Simulation summary

Calculations on KCdSb (P4/nmm) with PBE yield a unit cell volume (Z = 2) of 198.2 Å³. With r2SCAN, we obtain for K2HfO3 (#63) a unit cell volume (24 atoms) of 424.8 Å³. With Stillinger-Weber (force field), we obtain for ordered Hg0.125Cd0.875S0.75Te0.25 (#156) a unit cell volume of 430.5 Å³ and a number of atoms in the cell of 16. With r2SCAN, we obtain for Ba7Au2In2 (#65) a unit cell volume (Z = 2) of 968.2 Å³ and a volume per atom of 44.01 Å³.